DFT results

DFT (r2SCAN) gives tetragonal K₃RbCl₈F₄ (I4/mmm) an energy relative to the composition-weighted average of RbCl₂F and KCl₂F in their P4/mmm forms of 1.244 meV/atom.

hybrid DFT (HSE06) predicts that CaNi3(CO3)4 (R32) has a theoretical energy band gap of 5.06 eV.

r2SCAN+U and HSE06 gives orthorhombic CsFePO₄·6H₂O (Imm2) (remark: has imaginary modes) a high-frequency dielectric constant ε_∞ of 2.27, a refr. index of 1.51, a birefringence of 0.003, an electronic zero-frequency reflectivity R(0) of 0.041, an electronic polarisability of 18.0 Å³ per formula unit and a maximum polar-mode LO frequency ω_LO of 3339 cm^-1.

r2SCAN+rVV10 gives PtV2S6 (C2/m) a reflectance at 450 nm of 40 %, a reflectance at 550 nm of 37 %, a reflectance at 633 nm of 38 % and a reflectance at 650 nm of 38 %.